Simulation summary

Q: What does DFT-r2SCAN give for Ba2MgB2O6 (#166) (remark: doubtful)?
A: The c-axis lattice thermal conductivity at 300 K is 2.453 W m-1 K-1.